Hf4CoPd5Sn4 (P-42m); r²SCAN; cell volume 265.0 Å³; number of formula units Z 1
cubic In4PBi3 (P-43m, cubic); SG4; unit cell volume 274.4 Å³; number of atoms in the cell 8
hexagonal LaSc3O6 (P6_3/m, hexagonal); r²SCAN; volume of the unit cell (Z = 2) 272.2 Å³
orthorhombic Y11Ni4In9 (Cmmm, orthorhombic); r²SCAN; unit cell volume (48 atoms) 1135 Å³
tetragonal Cr3MnSn2 (P4mm, tetragonal); vdW-DF2; unit cell volume (Z = 1) 92.08 Å³; volume per atom 15.35 Å³
tetragonal Rh6SiAsP (I4mm, tetragonal); r²SCAN; volume of the unit cell 262.1 Å³; number of atoms in the cell 18
rhombohedral Mg3CdPd6Si2 (R3m, rhombohedral); BEEF-vdW; unit cell volume (hexagonal axes) 603.5 Å³; number of formula units Z 3
orthorhombic TiNbVN3 (Imm2, orthorhombic); GGA-PBE; volume of the conventional unit cell 117.4 Å³; number of atoms in the cell 12; volume per atom 9.780 Å³
trigonal HgCdSe2 (P3m1, trigonal); r²SCAN; unit-cell volume 117.3 Å³; number of formula units Z 1; volume per atom 29.33 Å³
Ni3RuSi8 (Pm-3m); GGA-PBEsol; volume of the conventional unit cell (Z = 1) 161.2 Å³
monoclinic cadmium tetraphosphide (CdP4) (P2_1/c, monoclinic); MS2; unit cell volume 204.1 Å³; number of atoms in the cell 10; volume per atom 20.41 Å³
tetragonal SrCa3Cu2 (P4mm, tetragonal); GGA-PBEsol; volume of the unit cell 171.5 Å³; number of formula units Z 1; volume per atom 28.59 Å³
trigonal Sn4S4Te3Se (P3m1, trigonal); PBEsol+D3; cell volume 301.0 Å³; number of formula units Z 1
orthorhombic HfNb3O8 (Immm, orthorhombic); GGA-PBEsol; volume of the unit cell 285.5 Å³; number of formula units Z 2
orthorhombic PaIr (Cmcm, orthorhombic); r²SCAN; cell volume V 172.5 Å³; number of formula units Z 4
Na3Ca3AsSb2 (P-62m); PBEsol+D3(BJ); conventional cell volume 228.5 Å³; number of atoms in the cell 9
tetragonal Rh3Ni4 (I4/mmm, tetragonal); PET-OMat-S (machine-learned potential); volume of the conventional unit cell 172.5 Å³; number of formula units Z 2; volume per atom 12.32 Å³
orthorhombic La2Sc2O4SeS (Amm2, orthorhombic); SevenNet-0 (machine-learned potential); unit cell volume 357.9 Å³; number of atoms in the cell 20; volume per atom 17.89 Å³
tetragonal CuAu2AsSe4 (I-42m, tetragonal); MACE-MPA-0 (machine-learned potential); unit cell volume 400.8 Å³; number of atoms in the cell 16
orthorhombic ScSI (Pmmn, orthorhombic); HSE; unit cell volume (6 atoms) 196.9 Å³
tetragonal HfTiRh6 (P4/mmm, tetragonal); HSE; cell volume V 114.6 Å³; number of formula units Z 1
tetragonal LiCoRhF6 (P4_2nm, tetragonal); PBE+U; volume of the conventional unit cell (18 atoms) 209.5 Å³
Na3LiFe4O8 (P1); GGA-PBE; volume of the unit cell 210.8 Å³; number of atoms in the cell 16; volume per atom 13.18 Å³
C15 ZrZn2; LDA; volume of the conventional unit cell (24 atoms) 367.2 Å³